Compound & Space group & Theory & Result \\
\hline
SnNi₂Y₂ & Immm & GGA-PBEsol & cell volume (Z = 2) 192.8 Å³ \\
GaAl₂As₃ & I4̄m2 & SCAN & cell volume V 273.5 Å³; number of atoms in the cell 12 \\
Au₂Zr₈InMg & I4/mmm & HISS & conventional cell volume (Z = 2) 527.9 Å³; volume per atom 22.00 Å³ \\
Sn₂Cd₂AuK₃ & C2/m & r²SCAN+rVV10 & unit-cell volume 515.5 Å³; number of formula units Z 2 \\
FeIrO3 & P63/mmc & r²SCAN & cell volume V 109.3 Å³; number of formula units Z 2; volume per atom 10.93 Å³ \\
WZrK₂Cl₆ & P3̄m1 & GGA-PBE & unit cell volume 263.2 Å³; number of atoms in the cell 10 \\
ZnHg₂Te₃ & Imm2 & PET-OMAD-S (machine-learned potential) & unit cell volume (Z = 2) 387.0 Å³ \\
Ga₃InC₆N₁₂ & R3 & GGA-PBEsol & unit cell volume (hexagonal axes, 66 atoms) 796.1 Å³ \\
La₂CN₃I & Cmmm & r²SCAN & unit cell volume 553.8 Å³; number of atoms in the cell 28 \\
LaTeCl & Pnma & r²SCAN+rVV10 & cell volume (Z = 4) 339.0 Å³; volume per atom 28.25 Å³ \\
InTiAg₂ & Fm3̄m & r²SCAN & unit cell volume 289.8 Å³; number of atoms in the cell 16 \\
Y2IrO5 & P212121 & r²SCAN & cell volume 400.0 Å³; number of atoms in the cell 32 \\
cubic perovskite BaSiO3 & Pm-3m & HSE & unit cell volume (5 atoms) 53.78 Å³; volume per atom 10.76 Å³ \\
W₂Ca₃N₆ & I4/mmm & r²SCAN & volume of the unit cell (Z = 2) 296.9 Å³ \\
SnKSiH & P3m1 & r²SCAN & unit cell volume (Z = 1) 96.96 Å³ \\
Zn₂PbF₆ & P3̄1m & r²SCAN & unit-cell volume (9 atoms) 129.6 Å³ \\